Computed values

1. Mn<sub>2</sub>PbAl (P4/mmm), at the lattice parameters of Mn<sub>2</sub>GaAl: PBEsol+DMFT electronic heat capacity coefficient γ 36.412 mJ/(mol K²)
2. Sc<sub>3</sub>PdGa<sub>2</sub> (P4/mmm), (101) slab, 9.4 Å thick film: PBEsol+DMFT electronic heat capacity coefficient γ 11.370 mJ/(mol K²)
3. cubic perovskite BaNbO3 (Pm-3m), at 10 GPa: PET-OMAD-S (machine-learned potential) lowest optical phonon at the zone centre (negative if imaginary) 150.4 cm⁻¹, mean linear thermal expansion coefficient at 300 K 5.675 10⁻⁶/K, mean Grüneisen parameter at 300 K 1.488, heat capacity at constant pressure at 300 K 100.20 J/(mol K), entropy at 298.15 K 104.15 J/(mol K)
4. Zr(HPO<sub>3</sub>)<sub>2</sub> (P-3): r2SCAN+rVV10 vibrational entropy (50 K) 18 J/(mol K), vibrational entropy (100 K) 52 J/(mol K), vibrational entropy (200 K) 119 J/(mol K), vibrational entropy (298 K) 176 J/(mol K), vibrational entropy (600 K) 308 J/(mol K), vibrational entropy (1000 K) 427 J/(mol K)
5. Co<sub>2</sub>GaGe<sub>2</sub> (C2/c): r2SCAN meta-GGA energy above hull 130 meV/atom, cohesive energy 4.00 eV/atom, states at Fermi level 0.28 per eV per atom, unenhanced Sommerfeld coefficient 3.35 mJ/(mol K²), density 7.76 g/cm³
6. Cu9In4 with Fe on 4 of 36 Cu sites and Sn on 2 of 16 In sites: r2SCAN meta-GGA (remark: it fails the test of stability) volume change on forming from the elements -9.16 %, heat of formation 0.0364 eV/atom, energy above competing phases 0.072 eV/atom
7. CoPd (Pmma), biaxially strained by -1.5% in the (001) plane: PBEsol+DMFT electronic heat capacity coefficient γ 77.96 mJ/(mol K²)
8. YPd<sub>3</sub>Sn<sub>2</sub> (P6<sub>3</sub>/mmc): r2SCAN meta-GGA energy above hull 22 meV/atom, cohesive energy 4.59 eV/atom, states at Fermi level 0.51 per eV per atom, unenhanced Sommerfeld coefficient 7.26 mJ/(mol K²), density 9.25 g/cm³, formation energy with spin-orbit coupling -0.761 eV/atom
9. V<sub>2</sub>MoTe<sub>6</sub> (C2/m): PBEsol+DMFT electronic heat capacity coefficient γ 6.831 mJ/(mol K²)
10. Sr<sub>2</sub>CaMgSe<sub>4</sub> (P2/m): r2SCAN+rVV10 vibrational entropy (50 K) 32.8 J/(mol K), vibrational entropy (100 K) 108.8 J/(mol K), vibrational entropy (200 K) 224.8 J/(mol K), vibrational entropy (298 K) 300.0 J/(mol K), vibrational entropy (600 K) 436.0 J/(mol K), vibrational entropy (1000 K) 537.6 J/(mol K)
11. La<sub>2</sub>Au<sub>3</sub> (I4/mmm): r2SCAN meta-GGA energy above hull 49 meV/atom, cohesive energy 4.47 eV/atom, states at Fermi level 0.57 per eV per atom, unenhanced Sommerfeld coefficient 6.75 mJ/(mol K²), density 11.45 g/cm³, formation energy with spin-orbit coupling -0.851 eV/atom
12. MoC (P6<sub>3</sub>/mmc), at the lattice parameters of MoN: PBEsol+DMFT electronic heat capacity coefficient γ 2.078 mJ/(mol K²); vs expt.: unstrained MoC (phase not stated): Sommerfeld coefficient = 4.4 mJ/(mol K²) (nearly stoichiometric, composition closest to 1:1)
13. Li5Au2Tl (I4/mmm): r2SCAN meta-GGA energy above hull 16 meV/atom, cohesive energy 2.50 eV/atom, states at Fermi level 0.33 per eV per atom, unenhanced Sommerfeld coefficient 6.16 mJ/(mol K²), density 7.86 g/cm³, formation energy with spin-orbit coupling -0.408 eV/atom
14. Sr<sub>3</sub>Zn<sub>2</sub>P<sub>4</sub> (C2/m): r2SCAN meta-GGA isochoric heat capacity (50 K) 64.8 J/(mol K), isochoric heat capacity (100 K) 140.4 J/(mol K), isochoric heat capacity (200 K) 194.4 J/(mol K), isochoric heat capacity (298 K) 209.7 J/(mol K), isochoric heat capacity (600 K) 220.5 J/(mol K), isochoric heat capacity (1000 K) 223.2 J/(mol K)
15. NdRu₂Si₂ (I4/mmm): r2SCAN meta-GGA energy above hull 0.0 meV/atom, states at Fermi level 0.41 per eV per atom, unenhanced Sommerfeld coefficient 4.85 mJ/(mol K²), density 7.73 g/cm³
16. Sr<sub>2</sub>Mo<sub>2</sub>CP<sub>2</sub> (C2/m): PBEsol+DMFT electronic heat capacity coefficient γ 15.911 mJ/(mol K²)
17. CdInBr<sub>3</sub> (Pnma): r2SCAN+rVV10 isochoric heat capacity (50 K) 78.5 J/(mol K), isochoric heat capacity (100 K) 108.0 J/(mol K), isochoric heat capacity (200 K) 120.0 J/(mol K), isochoric heat capacity (298 K) 122.5 J/(mol K), isochoric heat capacity (600 K) 124.0 J/(mol K), isochoric heat capacity (1000 K) 124.5 J/(mol K)
18. Nb<sub>4</sub>FeP (P4/mcc): PBEsol+DMFT at 600 K with a fixed double counting magnetic ions' share of the states at the poorer edge of the gap by DMFT, taken as 0 if there is no gap or a wide band sets it 0.00 %, electronic heat capacity coefficient by DMFT 21.78 mJ/(mol K²)
19. Sr2AgAu4Ge3 (P-4m2): r2SCAN meta-GGA energy above hull 19 meV/atom, cohesive energy 3.67 eV/atom, states at Fermi level 0.34 per eV per atom, unenhanced Sommerfeld coefficient 7.9 mJ/(mol K²), density 9.81 g/cm³, formation energy with spin-orbit coupling -0.504 eV/atom
20. amorphous Si<sub>36.2</sub>Mg<sub>5.4</sub>O<sub>19.9</sub>N<sub>38.6</sub>: r2SCAN+rVV10 (remark: a learned potential made the glass) vibrational entropy at 300 K 1.38 k_B per atom, zero-point energy 106 meV/atom
21. Pr3Ni4Ge4 (Immm): r2SCAN meta-GGA energy above hull 67 meV/atom, states at Fermi level 0.72 per eV per atom, unenhanced Sommerfeld coefficient 18.6 mJ/(mol K²), density 7.60 g/cm³
22. Sr<sub>2</sub>GaSn<sub>6</sub> (Amm2): r2SCAN meta-GGA energy above hull 107 meV/atom, cohesive energy 3.20 eV/atom, states at Fermi level 0.29 per eV per atom, unenhanced Sommerfeld coefficient 6.12 mJ/(mol K²), density 5.95 g/cm³, formation energy with spin-orbit coupling -0.313 eV/atom
23. SrCo2In2 (I4/mmm): PBEsol+DMFT electronic heat capacity coefficient γ 2.805 mJ/(mol K²)
24. Ca<sub>2</sub>PbO<sub>4</sub> (Pbam): r2SCAN meta-GGA isochoric heat capacity (50 K) 20.3 J/(mol K), isochoric heat capacity (100 K) 60.9 J/(mol K), isochoric heat capacity (200 K) 119.0 J/(mol K), isochoric heat capacity (298 K) 144.2 J/(mol K), isochoric heat capacity (600 K) 165.9 J/(mol K), isochoric heat capacity (1000 K) 171.5 J/(mol K)
25. amorphous Ge18Ga14Se68: r2SCAN+rVV10 (remark: a learned potential made the glass) vibrational entropy at 300 K 4.76 k_B per atom, zero-point energy 28.3 meV/atom
26. SrCaLaBiO<sub>6</sub> (Pc): r2SCAN meta-GGA isochoric heat capacity (50 K) 43 J/(mol K), isochoric heat capacity (100 K) 101 J/(mol K), isochoric heat capacity (200 K) 174 J/(mol K), isochoric heat capacity (298 K) 208 J/(mol K), isochoric heat capacity (600 K) 237 J/(mol K), isochoric heat capacity (1000 K) 245 J/(mol K)
27. Y<sub>3</sub>NbRu<sub>4</sub> (P4/mmm): r2SCAN meta-GGA energy above hull 31 meV/atom, cohesive energy 5.83 eV/atom, states at Fermi level 0.36 per eV per atom, unenhanced Sommerfeld coefficient 6.80 mJ/(mol K²), density 8.56 g/cm³
28. LaCoGe<sub>3</sub> (I4mm), (100) slab, 6.5 Å thick film: PBEsol+DMFT electronic heat capacity coefficient γ 5.930 mJ/(mol K²)
29. Zr<sub>6</sub>Ga<sub>2</sub>B (P-62m): r2SCAN meta-GGA energy above hull 51 meV/atom, cohesive energy 5.59 eV/atom, states at Fermi level 1.18 per eV per atom, unenhanced Sommerfeld coefficient 25.11 mJ/(mol K²), density 6.64 g/cm³
30. Ta<sub>4</sub>C<sub>2</sub>SbP (P-6m2): r2SCAN meta-GGA energy above hull 105 meV/atom, cohesive energy 7.22 eV/atom, states at Fermi level 0.42 per eV per atom, unenhanced Sommerfeld coefficient 7.84 mJ/(mol K²), density 12.81 g/cm³, formation energy with spin-orbit coupling -0.592 eV/atom
31. MgSn<sub>4</sub> (I4/mmm): r2SCAN meta-GGA energy above hull 131 meV/atom, cohesive energy 2.90 eV/atom, states at Fermi level 0.22 per eV per atom, unenhanced Sommerfeld coefficient 2.55 mJ/(mol K²), density 5.66 g/cm³, formation energy with spin-orbit coupling 0.052 eV/atom
32. La<sub>2</sub>Ni<sub>2</sub>Ga (P4/mbm): PBEsol+DMFT electronic heat capacity coefficient γ 9.475 mJ/(mol K²)